Calculations on C$_{26}$H$_{22}$Cu$_{3}$N$_{8}$O$_{10}$ (P-1, triclinic) with r2SCAN+rVV10 yield an E$_{hull}$ of 229 meV per atom, a cohesive energy E$_{c}$ of 5.08 eV/atom and a volumetric mass density of 2.00 g cm⁻³.

Calculations on RbCdAsO$_{4}$ (P2$_{1}$/m, monoclinic) with DFT (r2SCAN) yield an E$_{hull}$ of 26 meV per atom, a cohesive energy E$_{c}$ of 3.90 eV/atom and a volumetric mass density of 4.71 g cm⁻³.